Computed values

We ran r²SCAN on GaLaPdSi (Cmcm) and found that its unit cell volume is 329.6 Å³, its number of atoms in the cell is 16 and its volume per atom is 20.60 Å³. We ran HSE06+D3 on TlOCl (Pmmn) and found that its unit cell volume is 127.9 Å³, its number of formula units Z is 2 and its volume per atom is 21.31 Å³.